Computed values

Y4NiAu3 (space group Pmm2) | r2SCAN meta-GGA | states at the Fermi level per eV per atom of its element (Y 4d) 0.84 | states at the Fermi level per eV per atom of its element (Ni 3d) 0.23 | states at the Fermi level per eV per atom of its element (Au 5d) 0.043
VW2 (space group Fmmm) | r2SCAN meta-GGA | states at the Fermi level per eV per atom of its element (V 3d) 0.74 | states at the Fermi level per eV per atom of its element (W 5d) 0.29
SrYZn10 (space group Pmmm) | r2SCAN meta-GGA | states at the Fermi level per eV per atom of its element (Sr 4d) 0.64 | states at the Fermi level per eV per atom of its element (Y 4d) 0.86 | states at the Fermi level per eV per atom of its element (Zn 3d) 0.007
Ti4Mo2C3As3 (space group C2/c) | r2SCAN meta-GGA | states at the Fermi level per eV per atom of its element (Ti 3d) 0.54 | states at the Fermi level per eV per atom of its element (Mo 4d) 0.55 | states at the Fermi level per eV per atom of its element (C 2p) 0.060 | states at the Fermi level per eV per atom of its element (As 4s) 0.010 | states at the Fermi level per eV per atom of its element (As 4p) 0.094
W4Al11 (space group P-1) | r2SCAN meta-GGA | states at the Fermi level per eV per atom of its element (W 5d) 0.72 | states at the Fermi level per eV per atom of its element (Al 3p) 0.13
Y2Ir3AuGa4 (space group P-4m2) | r2SCAN meta-GGA | states at the Fermi level per eV per atom of its element (Y 4d) 0.60 | states at the Fermi level per eV per atom of its element (Ir 5d) 0.49 | states at the Fermi level per eV per atom of its element (Au 5d) 0.078 | states at the Fermi level per eV per atom of its element (Ga 4s) 0.055 | states at the Fermi level per eV per atom of its element (Ga 4p) 0.36
BaAg2Al4 (space group Cmmm) | r2SCAN meta-GGA | states at the Fermi level per eV per atom of its element (Ba 5d) 0.49 | states at the Fermi level per eV per atom of its element (Ag 4d) 0.058 | states at the Fermi level per eV per atom of its element (Al 3p) 0.32
Ba3AgSn (space group P21/m) | r2SCAN meta-GGA | states at the Fermi level per eV per atom of its element (Ba 5d) 0.47 | states at the Fermi level per eV per atom of its element (Ag 4d) 0.012 | states at the Fermi level per eV per atom of its element (Sn 5s) 0.029 | states at the Fermi level per eV per atom of its element (Sn 5p) 0.18
Ti2Ni2Zn (space group Immm) | r2SCAN meta-GGA | states at the Fermi level per eV per atom of its element (Ti 3d) 1.57 | states at the Fermi level per eV per atom of its element (Ni 3d) 0.63 | states at the Fermi level per eV per atom of its element (Zn 3d) 0.015
Hf2Rh3 (space group C2/m) | r2SCAN meta-GGA | states at the Fermi level per eV per atom of its element (Hf 5d) 0.30 | states at the Fermi level per eV per atom of its element (Rh 4d) 0.28
Ca2MgAg4Ga3 (space group P-4m2) | r2SCAN meta-GGA | states at the Fermi level per eV per atom of its element (Ca 3d) 0.51 | states at the Fermi level per eV per atom of its element (Ag 4d) 0.070 | states at the Fermi level per eV per atom of its element (Ga 4s) 0.056 | states at the Fermi level per eV per atom of its element (Ga 4p) 0.81
Y4PS3 (space group Pm-3m) | r2SCAN meta-GGA | states at the Fermi level per eV per atom of its element (Y 4d) 0.63 | states at the Fermi level per eV per atom of its element (P 3p) 0.10 | states at the Fermi level per eV per atom of its element (S 3p) 0.068
Ba2AgO2F2 (space group I4/mmm) | r2SCAN meta-GGA | states at the Fermi level per eV per atom of its element (Ag 4d) 0.21 | states at the Fermi level per eV per atom of its element (Ba 5d) 0.003 | states at the Fermi level per eV per atom of its element (O 2p) 0.15 | states at the Fermi level per eV per atom of its element (F 2p) 0.00
Y6AgS4 (space group Cmcm) | r2SCAN meta-GGA | states at the Fermi level per eV per atom of its element (Ag 4d) 0.071 | states at the Fermi level per eV per atom of its element (Y 4d) 0.75 | states at the Fermi level per eV per atom of its element (S 3p) 0.069
SrZnGe3 (space group I4mm) | r2SCAN meta-GGA | states at the Fermi level per eV per atom of its element (Sr 4d) 0.17 | states at the Fermi level per eV per atom of its element (Zn 3d) 0.015 | states at the Fermi level per eV per atom of its element (Ge 4s) 0.057 | states at the Fermi level per eV per atom of its element (Ge 4p) 0.34
HoH2 (space group Fm-3m) | r2SCAN meta-GGA | states at the Fermi level per eV per atom of its element (Ho 5d) 0.56 | states at the Fermi level per eV per atom of its element (H 1s) 0.005